r²SCAN+U+rVV10 shifted to the HSE06 gap predicts that MnIF [P21/c] has a direct optical absorption onset E_onset at 1 μm⁻¹ of 4.44 eV, a calculated blueshift of the absorption onset from the bandgap of 0.09 eV, a direct optical absorption onset E_onset at 10 μm⁻¹ of 5.08 eV, a direct-transition absorption coefficient α(589 nm) of 0.00 per μm and a maximum theoretical PV efficiency for a 0.5-micrometer-thick absorber (direct absorption only) of 0.0 %.
r²SCAN with HSE06 band edges predicts that V2AlC on Ga2AsSb(110) (remark: this method failed its lab check) has a Φ_Bn of 0.04 eV and a Φ_Bp of 0.37 eV.
r²SCAN+U predicts that the (100) facet of ZnCoCr4O8 [F-43m] (top layer half a plane of Co, then Cr2O2, from the bulk band edges) has a CBM depth below vacuum of 2.23 eV.
r²SCAN+U predicts that MnCrSnO6 [P42nm] has a magnetic moment of 0.00 μ_B/atom.
r²SCAN gives the (01-15) facet of ordered Hf0.5Zr2.5N4 [R-3m] a surface formation energy of 1.86 J m-2.
r²SCAN gives Na4CeO4 [C2/m] a V/N of 15.4 Å^3/atom.
r²SCAN predicts that Ni2IrCu [Cmmm] has a Ni 3d projected DOS at the Fermi level (states/eV per Ni atom) of 1.00, an Ir 5d projected DOS at the Fermi level (states/eV per Ir atom) of 1.24 and a Cu 3d projected DOS at the Fermi level (states/eV per Cu atom) of 0.33.
r²SCAN predicts that NdGa6 [P4/nbm] has a Nd 5d projected DOS at the Fermi level (states/eV per Nd atom) of 0.25, a Ga 4s projected DOS at the Fermi level (states/eV per Ga atom) of 0.025 and a Ga 4p projected DOS at the Fermi level (states/eV per Ga atom) of 0.070.